Crystal & Symmetry & Theory & Remark & Computed E$_g$ of the non-polar reference phase [eV] \\
\hline
NaHoNiWO$_6$ & No. 4 & r2SCAN+U & 4f levels left out & 3.54 \\